* cubic SrMnO3(100) covered by tetragonal BaMoO4(001): r2SCAN+rVV10 with HSE06 band edges hole barrier from BaMoO4 into SrMnO3 -1.03 eV, electron barrier from SrMnO3 into BaMoO4 2.54 eV
* P42/mnm MgH2(110) on P-4m2 InGaAs2(100) [zincblende (110)]: r2SCAN+rVV10 with HSE06 band edges hole barrier from MgH2 into InGaAs2 -2.28 eV, electron barrier from InGaAs2 into MgH2 2.04 eV
* cubic CdSe(110) covered by zinc-blende ZnTe(110), lattice match 2: hybrid DFT (HSE06) (remark: this method missed its lab check) hole barrier from ZnTe into CdSe 0.82 eV, electron barrier from CdSe into ZnTe 1.47 eV [expt.: the interface of ZnTe with CdSe: valence band offset 0.7 eV (ZnTe's edge is the higher, derived from conduction offset and gaps), conduction band offset 1.35 eV (ZnTe's edge is the higher, film)]
* tetragonal MgF2(100) covered by hexagonal MgTe(10-10): r2SCAN+rVV10 with HSE06 band edges hole barrier from MgTe into MgF2 5.50 eV, electron barrier from MgF2 into MgTe -1.02 eV
* cubic AlP(110) covered by cubic GaP(110): hybrid DFT (HSE06) hole barrier from GaP into AlP 0.59 eV [expt.: the interface of AlP with GaP (zincblende): valence band offset 0.55 eV (GaP's edge is the higher)]
* I4/mmm Ba4As2O(001) on F-43m AlP(110): r2SCAN+rVV10 with HSE06 band edges hole barrier from Ba4As2O into AlP 1.33 eV, electron barrier from AlP into Ba4As2O 0.20 eV
* fluorite ThO2(111) covered by 4H-CdBr2(0001) [4H polytype]: r2SCAN+rVV10 with HSE06 band edges hole barrier from CdBr2 into ThO2 -1.31 eV, electron barrier from ThO2 into CdBr2 -3.45 eV
* cubic ZnS(110) covered by cubic CeO2(110): r2SCAN+rVV10 with HSE06 band edges hole barrier from CeO2 into ZnS -1.83 eV, electron barrier from ZnS into CeO2 -1.75 eV